When V6GaSn in Pm-3 is calculated with r2SCAN, the V–V nearest-neighbor distance is 2.40 Å, the minimum V–Ga interatomic distance is 2.74 Å and the minimum V–Sn interatomic distance is 2.77 Å.
We ran r2SCAN on Ru$_{2}$NiHfB in P4/mmm and found that its minimum Ni–B interatomic distance is 1.91 Å, its minimum Ru–B interatomic distance is 2.06 Å and its minimum Hf–Ru interatomic distance is 2.81 Å.
When MnCsHP$_{3}$O$_{10}$ in C2 is calculated with r²SCAN+U, the minimum H–O interatomic distance is 1.20 Å, the minimum P–O interatomic distance is 1.49 Å, the minimum Mn–O interatomic distance is 1.92 Å and the minimum Cs–O interatomic distance is 3.13 Å.
When Mn$_{2}$ZnCl$_{6}$ in C2/c is calculated with r²SCAN+U+rVV10, the minimum Zn–Cl interatomic distance is 2.26 Å and the minimum Mn–Cl interatomic distance is 2.38 Å.
We ran r2SCAN on TiMoIr6 in P-6m2 and found that its Ir–Ir nearest-neighbor distance is 2.70 Å, its minimum Mo–Ir interatomic distance is 2.71 Å and its minimum Ti–Ir interatomic distance is 2.72 Å.
We ran r2SCAN on IrSi2 in Cmce and found that its Si–Si nearest-neighbor distance is 2.34 Å and its minimum Ir–Si interatomic distance is 2.45 Å.
When Tl2ZnCoF6 in Fm-3m is calculated with r²SCAN+U, the minimum Zn–F interatomic distance is 2.06 Å, the minimum Co–F interatomic distance is 2.07 Å and the minimum Tl–F interatomic distance is 2.92 Å.
We ran r2SCAN on CrMn2As4 in C2/m and found that its minimum Mn–As interatomic distance is 2.45 Å and its minimum Cr–As interatomic distance is 2.50 Å.
We ran r²SCAN+U on PtFeBa$_{2}$O$_{6}$ in Fm$\bar{3}$m and found that its minimum Pt–O interatomic distance is 2.00 Å, its minimum Fe–O interatomic distance is 2.03 Å and its minimum Ba–O interatomic distance is 2.85 Å.
When RuKTeO$_{6}$ in P312 is calculated with r2SCAN, the minimum Te–O interatomic distance is 1.94 Å, the minimum Ru–O interatomic distance is 1.96 Å and the minimum K–O interatomic distance is 2.74 Å.
When Ag$_{2}$SrSeS in I4cm is calculated with r²SCAN+rVV10, the minimum Ag–S interatomic distance is 2.60 Å, the minimum Ag–Se interatomic distance is 2.61 Å and the minimum Sr–Se interatomic distance is 2.98 Å.
We ran r2SCAN on TaSc$_{8}$ in I4/mmm and found that its Sc–Sc nearest-neighbor distance is 3.04 Å and its minimum Sc–Ta interatomic distance is 3.13 Å.
When Zn$_{2}$Pd$_{4}$Ba$_{3}$ in C2/m is calculated with r2SCAN, the minimum Pd–Zn interatomic distance is 2.53 Å and the minimum Ba–Pd interatomic distance is 3.15 Å.
When PbCa in P4/mmm is calculated with r2SCAN, the minimum Ca–Pb interatomic distance is 3.42 Å.
We ran r2SCAN on HfSc$_{2}$Se$_{4}$ in C2/m and found that its minimum Hf–Se interatomic distance is 2.67 Å and its minimum Sc–Se interatomic distance is 2.68 Å.
We ran r2SCAN on SnCoMnTi in F$\bar{4}$3m and found that its minimum Mn–Sn interatomic distance is 2.70 Å, its minimum Ti–Co interatomic distance is 2.70 Å and its minimum Ti–Mn interatomic distance is 2.70 Å.